Simulation summary

Within r²SCAN, Ni2Co (Cm, #8) is found to have a magnetic moment of 3.3 μB/formula unit.
Within r2SCAN+rVV10, Cu2TeCl6 (R-3, #148) is found to have a total magnetic moment of 0.00 μB/formula unit.
CrAg2F8 (P-1, #2) was studied in r²SCAN, where its net magnetic moment equals 0.00 μB per formula unit.
SnEuN2 (P3m1, #156) was studied in PBEsol (remark: another spin order may be lower), where its total spin moment per formula unit equals 6.61 μB.
Within r2SCAN+rVV10, Mg2TiO4 (P4122) is found to have a net magnetic moment of 0.00 μB per formula unit.
MgBaSi (Pnma, #62) was studied in r²SCAN, where its magnetic moment equals 0.00 μB per formula unit.
FeCeGe3 (I4mm, #107) was studied in r²SCAN, where its total magnetic moment equals 0.11 μB per formula unit.
AlIn2PS3 (Cm, #8) was studied in r2SCAN+rVV10, where its total spin moment equals 0.00 μB/formula unit.
Within r2SCAN+D3(BJ), V4S6TeSe (P1, #1) (remark: another spin order may be lower) is found to have a net moment of 3.94 μB/formula unit.
Sn5As2Te2 (P-3m1, #164) was studied in r2SCAN+rVV10, where its magnetic moment equals 0.00 μB/formula unit.
ScGdO3 (P3m1) was studied in HSE03 (remark: another spin order may be lower), where its net magnetisation per formula unit equals 7.0 Bohr magnetons.
USr2KSe5 (Immm, #71) was studied in r2SCAN+rVV10, where its total magnetic moment equals 0.00 μB per formula unit.
K5SiN3 (P-1, #2) was studied in r²SCAN (remark: the magnetic order is undecided), where its net magnetisation per formula unit equals 0.60 Bohr magnetons.
Al2InN3 (Cm, #8) was studied in r2SCAN+rVV10, where its magnetic moment equals 0.00 μB per formula unit.
Within r2SCAN+rVV10, CrNaO2 (C2/m, #12) is found to have a magnetic moment of 0.00 μB/formula unit.
Within r²SCAN, CaScAu2Si2 (P-6m2) is found to have a magnetic moment per formula unit of 0.00 μB.
VMnFe4 (P-6m2) was studied in PBE (remark: doubtful; another spin order may be lower), where its magnetic moment equals 6.86 μB per formula unit.
Within r2SCAN+U+rVV10, CrNiF6 (R-3, #148) is found to have a net moment of 0.00 μB/formula unit.
Within r2SCAN0, Zr7HfSr8O24 (P-1, #2) is found to have a total spin moment per formula unit of 0.00 μB.
Within r²SCAN, In2Cu2PdCoZr2 (P-4m2, #115) is found to have a net magnetisation per formula unit of 0.00 Bohr magnetons.
Within HSE06, CdBe7Si8As4P12 (P1, #1) is found to have a total spin moment of 0.00 μB/formula unit.
CsCl-type PdSc was studied in PBE, where its magnetic moment equals 0.00 μB/formula unit.
Within r²SCAN, Sr4BiO7 (P21) is found to have a magnetic moment per formula unit of 1.00 μB.
ScMg2SbO6 (R3, #146) was studied in r²SCAN, where its net magnetic moment equals 0.00 μB/formula unit.